| formula | symmetry | method | result |
|---|---|---|---|
| K₂MgCrF₆ | P4/mmm | PBE+U | mass density 3.09 g/cm³ |
| trigonal Rb₂GeF₆ | - | r2SCAN | mass density 4.23 g/cm³; E_compound − E_competing phases -64 meV per atom; E_coh per atom 4.19 eV atom⁻¹ |